Calculated properties

PBE+D3(BJ) predicts that lead incorporated on the gallium sublattice in InGaTe2 (space group #187) (12.5% Pb substitution) has a unit-cell parameter a of 4.234 angstrom, a lattice parameter c of 16.93 angstrom, an average of the 4 shortest interatomic distances from the doping site of 2.929 angstrom and a change in average atomic volume of 1.716 %.
r2SCAN meta-GGA gives YCuIn (space group #189) a current spin polarization (I_maj − I_min)/(I_maj + I_min) of 0.0 %.